{"compound": "Sc2NS", "space_group": "P63/mmc", "method": "DFT (r2SCAN)", "ε′(633 nm)": 7.6, "Im(ε) at 633 nm": 8.3}
{"compound": "monoclinic Cu₂Mg₃Sr₂", "space_group": "C2/m", "system": "(201̄) face, terminated by a half layer of Sr over Mg", "method": "DFT (r2SCAN)", "half the trace of the surface stress tensor (tensile positive) [N/m]": 0.8}
{"compound": "Pd5Ag7", "space_group": "C2/m", "method": "DFT (r2SCAN)", "mean Pd Bader volume [Å³]": 16.6, "mean Ag Bader volume [Å³]": 15.9}
{"compound": "MnFe6Si", "space_group": "Pm-3", "method": "DFT (r2SCAN)", "ρ [g/cc]": 7.34, "decomposition energy (negative if stable) [meV/atom]": 126, "E_coh [eV per atom]": 4.50, "total density of states (TDOS) at EF [per eV per atom]": 0.82}
{"compound": "orthorhombic BiCuSF₂", "space_group": "Cmcm", "method": "hybrid DFT (HSE06)", "V/N [Å^3/atom]": 18.4}
{"compound": "Sc2C3N6", "space_group": "R-3c", "system": "Ga substituting for C, 1 in 12", "method": "DFT (r2SCAN)", "total magnetic moment per cell [μB]": 1, "largest on-site spin moment [μB]": 0.297}
{"compound": "Cmcm BaPd(010)/Pnma SrY₂O₄(001)", "method": "r2SCAN+rVV10 with HSE06 band edges", "remark": "this method failed a lab check: a barrier's change between two metals on one substrate", "n-type barrier height [eV]": 0.953, "p-type barrier height [eV]": 4.35}
{"compound": "cubic Ca₃AsCl₃", "space_group": "Pm3̄m", "method": "hybrid DFT (HSE06)", "electronic dielectric constant": 3.94, "RI": 1.99, "optical birefringence": 0.000, "sub-bandgap reflectance": 0.109, "electronic polarizability [Å³ per formula unit]": 22.1}
{"compound": "Ir3Si5", "space_group": "P21/c", "system": "N on Si's site, site 4e at 0.45 0.22 0.31", "method": "r2SCAN with HSE06 band edges", "trap level Et − Ev (-1/-2) [eV]": 1.20, "trap depth Ec − Et (-1/-2) [eV]": 0.30, "trap level Et − Ev (-2/-3) [eV]": 1.29, "trap depth Ec − Et (-2/-3) [eV]": 0.21}
{"compound": "monoclinic Zn₄AuCu", "space_group": "C2/m", "method": "DFT (r2SCAN)", "unscreened Drude ħω_p [eV]": 8.54, "smallest principal Drude plasma energy ħω_p [eV]": 8.03, "lowest plasmon frequency [eV]": 11.73, "plasmonic FOM (−Re ε/Im ε) at 633 nm": 1.1, "total solar absorptance of an opaque surface [%]": 21, "visible light transmittance of a 10 nm film [%]": 21}
{"compound": "tetragonal OsLa₆K₄I₁₄", "space_group": "P4/mnc", "method": "r2SCAN+rVV10", "V/N [Å^3/atom]": 43.2}
{"compound": "triclinic W₂La₂O₉", "space_group": "P1̄", "system": "T/K = 600", "method": "DFT (r2SCAN)", "median mean free path of heat carriers [nm]": 3.1, "median velocity of the phonons responsible for heat conduction [km/s]": 2.1, "κ-weighted median phonon relaxation time [ps]": 1.5}